Simulation summary

r²SCAN run on tetragonal BaMg9Rh2 in I41/amd finished: cell volume V (Z = 4) = 1069 Å³, volume per atom = 22.28 Å³